First-principles data

ordered Rb2S0.5Se0.5 (P4/mmm, #123) was studied in PBEsol, where its conventional cell volume equals 238.3 Å³, its number of atoms in the cell equals 6 and its volume per atom equals 39.72 Å³.

GeSi3O8 (C2, #5) was studied in SevenNet-l3i5+D3(BJ) (machine-learned potential), where its volume of the unit cell equals 337.3 Å³ and its number of formula units Z equals 2.

Within rVV10, In2AlAs2N (Imm2, #44) is found to have a unit cell volume of 268.4 Å³, a number of atoms in the cell of 12 and a volume per atom of 22.37 Å³.

Within r2SCAN+rVV10, RbCrSe2 (R-3m, #166) is found to have a unit cell volume (hexagonal axes, 12 atoms) of 292.7 Å³.

TlNiF6 (P-1, #2) was studied in r2SCAN+U, where its unit cell volume equals 102.6 Å³ and its number of formula units Z equals 1.

La4Pt3Ge4 (C2/m, #12) was studied in r2SCAN, where its cell volume V (Z = 2) equals 502.9 Å³.

Within PBE, Ba2MgIrO6 (Fm-3m, #225) (remark: not the ground state) is found to have a volume of the unit cell of 546.5 Å³, a number of atoms in the cell of 40 and a volume per atom of 13.66 Å³.

Within HSE06, Pt2Ni2AgRu3 (I4mm) is found to have a volume of the unit cell of 215.5 Å³ and a number of atoms in the cell of 16.

CsNaPH (P3m1, #156) was studied in HSE06, where its unit cell volume (4 atoms) equals 110.8 Å³.

Within PET-OMat-S (machine-learned potential), forsterite (Mg2SiO4) (Pnma) is found to have a unit cell volume of 299.4 Å³, a number of atoms in the cell of 28 and a volume per atom of 10.69 Å³.

Within r2SCAN, ScTa3Fe7Ni (P3m1, #156) is found to have a unit-cell volume (12 atoms) of 163.8 Å³.

TaCoGe (P63mc, #186) was studied in optB86b-vdW, where its unit-cell volume (Z = 2) equals 86.98 Å³.